At the DFT-r2SCAN level, W₃O₇N (space group No. 38) shows a width of the clear window above the lowest plasmon of 0.83 eV, a width of the hyperbolic range of photon energy of 0.28 eV, a chroma C* of 15, a lightness L* of 42, a redness a* of 1 and a yellowness b* of -15.